{"formula": "Mg₂GeSiN₄", "sg": "Pmn2₁, orthorhombic", "case": "small hole polaron", "xc": "r2SCAN", "polaron self-trapping energy [eV]": 0.25, "level position above the VBM [eV]": 0.79, "lattice distortion energy [eV]": 0.54}